## Tl2Sc2UTe6 [C2/m]
r2SCAN+rVV10 shifted to the HSE06 gap results
computed excess of the optical onset over the energy gap: 0.18 eV
optical absorption edge at 10 μm⁻¹ (direct transitions only): 2.03 eV
optical absorption coefficient for vertical transitions at a wavelength of 589 nm: 10 per μm
theoretical maximum power conversion efficiency of a 0.5 μm thick solar cell from direct absorption: 27.8 %

## fcc copper, at 300 K
r²SCAN results
remark: metallic, and in good metals electrons carry most of the heat; the lattice part leaves out scattering by electrons, so may be too high
electronic thermal conductivity LσT at 300 K (Wiedemann–Franz): 430 W/m-K
phonon thermal conductivity: 17 W/m-K
isotope-pure lattice thermal conductivity (LTC): 18 W/m-K
phonon thermal conductivity for a grain size of 100 nm: 15 W/m-K
lattice component of thermal diffusivity: 5.1 mm²/s
volumetric heat capacity at constant volume: 3.41 MJ/(m³ K)
heat-capacity-weighted mean anharmonic linewidth relative to frequency (%): 1.4
measured: thermal conductivity = 393 W/(m K)

## antiperovskite Ti3InN, +4.5% uniaxial strain along [001], other dimensions held
SCAN results
elastic strain energy: 6.454 meV atom⁻¹
applied uniaxial stress (σ > 0 for tension): 5.080 GPa

## Mg2AgAu4Zn [P4/mmm]
PBEsol + SOC results
plasma frequency along the a axis: 7.9 eV
c-axis plasma frequency: 7.5 eV

## HfZr2NbTe8 [P2/m]
r2SCAN+D3(BJ) results
compression modulus: 28 GPa

## Sr2TcO4, (001) film, about 13 Å thick
LDA results
D(E) averaged from about 0.2 eV below to about 0.2 eV above EF: 0.338 states/eV per atom

## BaHfWN4 [P21/m]
r²SCAN results
Hf quadrupolar coupling constant CQ (absolute value): 1777 MHz
frequency of the uppermost Hf NQR line: 381 MHz
electric field gradient Vzz at W: -33.6 ×10²¹ V/m²
tungsten electric field gradient (EFG) asymmetry parameter: 0.26

## MgCdZnS3 [Imm2]
PET-OMAD-S (machine-learned potential) results
mean atomic volume: 22.1 Å³ per atom

## Ti2CuAl3 [Pm]
PBEsol results
remark: doubtful: it relaxed to a cell whose proportions differ from the given one's by over 8%
lowest q = 0 optical phonon frequency ν_opt (minus sign if imaginary): 62.96 cm-1

## Na4BiIn3S8 [R-3m], at 300 K
r²SCAN results
frequency at which the normalised accumulated lattice thermal conductivity reaches 50%: 41 cm-1
frequency at which the normalised accumulated lattice thermal conductivity reaches 90%: 140 cm-1

## HgBeSe2 [I-42d]
HSE06 results
net magnetic moment μ: 0.00 μ_B/atom

## Tl2TiI2Cl4 [I4/mmm]
r2SCAN+rVV10 results
formation energy from the elements: -1.37 eV per atom

## ZB gallium(III) arsenide, V_Ga–Sn_Ga complex
r²SCAN results
remark: Sn_Ga–v_Ga can rearrange into a lower defect; v_Ga can rearrange into a lower defect
binding energy of the complex ((Sn_Ga-V_Ga) (q = 0) formed from Sn_Ga (q = +1) + V_Ga (q = -1), > 0 is attractive): 0.49 eV
binding energy of the complex ((Sn_Ga-V_Ga) (q = -1) formed from Sn_Ga (q = +1) + V_Ga (q = -2), > 0 is attractive): 0.70 eV
binding energy of the complex ((Sn_Ga-V_Ga) (q = -2) formed from Sn_Ga (q = +1) + V_Ga (q = -3), > 0 is attractive): 0.90 eV

## H [P63/mmc]
r2SCAN+rVV10 results
formation energy relative to the convex hull: 0.0 meV atom⁻¹
cohesive energy: 2.34 eV per atom
density ρ: 0.13 g cm⁻³
measured: H2 (hexagonal, P63/mmc): density = 0.089 g/cm³; H2 (solid, P63/mmc): cohesive energy = 2.25 eV per atom (heat of atomization at melting point)

## HfTiS6 [Pm]
r2SCAN + SOC results
remark: The undoped crystal's own electrons and holes change the coefficient by 10 μV/K or more up to 10¹⁹ per cm³ at 900 K, and the second set's often at heavier doping and lower temperature too. Those values hang on the gap, and on giving electrons and holes the same relaxation time. r2SCAN usually makes a gap too narrow. HSE06 gives these bands a gap of 1.46 eV
undoped Seebeck coefficient α at 600 K (scattering rate ∝ DOS): -56 μV K⁻¹
undoped Seebeck coefficient α at 900 K (scattering rate ∝ DOS): -77 μV K⁻¹

## YPdSn [P-62m]
r²SCAN results
number of electrons in occupied 5p states per Sn atom: 2.9
tin 5p band centre (filled states only, Fermi level at zero): -2.82 eV